mBEEF gives InGaAl4N2As4 (C2/m) (remark: doubtful: it includes the strain energy of another functional's geometry) a formation energy per atom of -0.2 eV per atom. r2SCAN meta-GGA gives intermetallic CoIr3 (I4/mmm) a formation energy per atom of 0.0 eV per atom.